Cd1 O8 Sn2 Zn3 (space group Pm) by PBEsol → unit cell volume 168.0 Å³, number of formula units Z 1
CuGaO2 (space group I-42d) by HSE06+D3 → unit cell volume (Z = 4) 185.1 Å³
Cd1 Mn1 O2 (space group I-42d) by r²SCAN+U → unit cell volume (Z = 4) 235.5 Å³
antifluorite dipotassium sulfide by LDA → unit cell volume (12 atoms) 373.3 Å³, volume per atom 31.11 Å³
Li3 O8 Ti2 V2 (space group C2/m) by r²SCAN+U → unit cell volume 291.0 Å³, number of formula units Z 2, volume per atom 9.700 Å³
FrCuF3 (space group C2) by r2SCAN → unit cell volume 533.4 Å³, number of formula units Z 6
C1 Ge3 Si8 (space group Cm) by GFN1-xTB (tight binding) → unit cell volume (Z = 2) 512.9 Å³
Ge1 O8 Sn3 (space group Immm) by rigid-ion Morse (force field) → unit cell volume (24 atoms) 271.4 Å³, volume per atom 11.31 Å³
Pb5 Se6 Sn1 (space group C2/m) by HSE06 → unit cell volume 696.5 Å³, number of atoms in the cell 24
Al6 As5 P1 (space group P3m1) by GFN1-xTB (tight binding) → unit cell volume (Z = 1) 259.1 Å³
Hf1 O25 Sb1 Ta7 Te1 (space group Amm2) by HSE06 → unit cell volume 956.9 Å³, number of atoms in the cell 70
B2CTe (space group I-42d) by r2SCAN → unit cell volume 184.5 Å³, number of formula units Z 4
Mo7 Ti1 (space group Im-3m) by r²SCAN-L → unit cell volume (Z = 2) 252.3 Å³
Ge2 Ta1 Th1 (space group Pnma) by r²SCAN+rVV10 → unit cell volume 334.7 Å³, number of atoms in the cell 16
Al1 B4 N4 P1 (space group R3m) by HSE06 → unit cell volume (hexagonal axes) 235.4 Å³, number of atoms in the cell 30
Ge4 Si3 Sn1 (space group Cm) by PET-MAD-S 1.6 (machine-learned potential) → unit cell volume 369.9 Å³, number of formula units Z 2
In5 Th3 (space group Cmcm) by PBE → unit cell volume (Z = 4) 895.0 Å³
In8 O28 Si7 Zr1 (space group Cm) by B3LYP → unit cell volume (Z = 2) 1116 Å³
In2 S2 Se1 Te1 Zn1 (space group P1) by r2SCAN → unit cell volume (7 atoms) 192.9 Å³
Fe1 Ni3 P2 (space group Pn-3m) by r2SCAN → unit cell volume (Z = 2) 138.0 Å³
rock-salt PbSe (space group Fm-3m) by r²SCAN+rVV10 → unit cell volume 231.6 Å³, number of atoms in the cell 8, volume per atom 28.95 Å³
Cd1 Hg3 Se3 Te1 (space group Cm) by r2SCAN → unit cell volume 494.1 Å³, number of formula units Z 2, volume per atom 30.88 Å³
Ge1 Si7 (space group I-42m) by MS2 → unit cell volume 325.3 Å³, number of formula units Z 2
Pb2TiRuO6 (space group I4/m) by r2SCAN → unit cell volume (20 atoms) 244.8 Å³